Calculated properties

formula & symmetry & method & result \\
\hline
monoclinic silver zinc silicide Ag₂ZnSi₂ & C2/m, no. 12 & HSE06 & cell volume V (10 atoms) 181.2 Å³ \\
cubic potassium fluoride KF & Fm3̄m, no. 225 & PBEsol & unit cell volume (Z = 4) 149.4 Å³ \\
Ag8InSn2 & C2/m & PBEsol & conventional cell volume (Z = 2) 403.2 Å³ \\
Mo3Ti & Pm-3n & PBEsol & unit cell volume (8 atoms) 124.1 Å³ \\